Compound	Space group	System	Functional	Average linear CTE at room temperature [ppm/K]	Macroscopic Grüneisen parameter at room temperature	Cp (300 K) [J/(mol K)]	Entropy (298.15 K) [J/(mol K)]	experiment
GaBN2	Cm	-	PBEsol	3.988	1.092	57.08	41.48	-
chalcopyrite silver gallium selenide (AgGaSe2)	-	-	PBEsol	4.925	0.548	95.44	162.92	linear thermal expansion coefficient 7.1 10⁻⁶/K (300 K), standard entropy 159.6 J/(mol K) (298 K, EMF)
WP (tungsten phosphide)	P-6m2, hexagonal	-	PET-OMAD-S (machine-learned potential)	4.851	1.368	42.92	48.04	-
FeSi (iron monosilicide)	Pm-3m, cubic	at 9 GPa	PET-OMAD-S (machine-learned potential)	8.365	2.055	41.84	36.54	FeSi (P213) at ambient pressure: linear thermal expansion coefficient 13 10⁻⁶/K (298 K), heat capacity 11.4 cal/(mol K) (298 K), standard entropy 44.7 J/(mol K) (298.15 K)
δ-NiIn	Pm-3m	-	PBEsol	17.30	2.641	50.76	78.04	-
Pt	Fm-3m	-	PET-OMAD-S (machine-learned potential)	9.466	2.796	24.75	40.45	linear thermal expansion coefficient 8.9 10⁻⁶/K (fcc, 293 to 313 K), Grüneisen parameter 2.54 (derived from expansion, compressibility and heat capacity), heat capacity 25.8 J/(mol K) (fcc, 273 K), standard entropy 41.63 J/(mol K) (fcc, 298 K)
CoAl2	Fm-3m, cubic	-	PET-OMAD-S (machine-learned potential)	2.477	0.336	66.72	73.47	-
TiSn3O8	C222, orthorhombic	-	PET-OMAD-S (machine-learned potential)	1.765	0.349	227.3	228.0	-
B4As3P	Cm, monoclinic	-	r2SCAN	3.579	0.773	131.76	111.92	-
SrH2 (strontium hydride)	Fm-3m, cubic	-	PET-OMAD-S (machine-learned potential)	13.96	1.081	42.48	48.63	SrH2 (Pnma): heat capacity 9.61 cal/(mol K) (298.15 K), standard entropy 50 J/(mol K)
B3 magnesium selenide (MgSe)	-	at 0.5 GPa	PBEsol	3.786	0.388	45.92	66.18	MgSe (phase not stated) at ambient pressure: standard entropy 62.8 J/(mol K) (298 K); MgSe (rock salt, Fm-3m) at ambient pressure: heat capacity 47.98 J/(mol K) (298 K)
Mg3CdSe4	Cm, monoclinic	-	PBEsol	3.315	0.335	186.40	288.00	-
Hf4GeC3	Pm-3m	-	r2SCAN	9.559	2.370	171.28	207.20	-
RhAl (rhodium aluminide)	R-3m, rhombohedral	-	PET-OMAD-S (machine-learned potential)	9.523	1.920	45.40	51.30	-
K3TlBr4	Pm-3m, cubic	-	r2SCAN	34.73	1.572	206.32	408.00	-
RuAl (ruthenium aluminide)	R-3m, rhombohedral	-	PET-OMAD-S (machine-learned potential)	8.258	1.810	44.98	51.48	-